At the DFT-r2SCAN level, hexagonal Y3O2Cl (P63/mmc, hexagonal) shows a volume of 16.8 Å³ per atom.